Simulation summary

| compound | space group | method | remark | net moment [μB/formula unit] |
|---|---|---|---|---|
| K4CdSF4 | I4/mmm | DFT (r2SCAN) | - | 0.00 |
| AlTiRu2 | I4/mmm | DFT (r2SCAN) | - | 0.00 |
| Rh9Cu | R-3m | DFT (r2SCAN) | - | 0.00 |
| Ti3Cu2Ge3 | P63/mcm | DFT (r2SCAN) | - | 0.00 |
| Mn2WSi | Fm-3m | DFT (r2SCAN) | - | 0.00 |
| EuNiP | P63/mmc | DFT (r2SCAN) | - | 6.59 |
| PtCs6SeI2 | P21/m | r²SCAN+rVV10 | - | 0.00 |
| MnNbSi | P-62m | DFT (PBEsol) | - | 0.00 |
| GeV2O6 | P-1 | r²SCAN+U | the magnetic order is undecided | 2.00 |
| Gd3Rh2IrSn3 | P-62m | DFT (r2SCAN) | - | 22.03 |
| Ni2ZrGe | P63/mmc | DFT (r2SCAN) | the magnetic order is undecided | 0.27 |
| Nb2CrCN2 | I4/mmm | optB88-vdW | another spin order may be lower | 1.62 |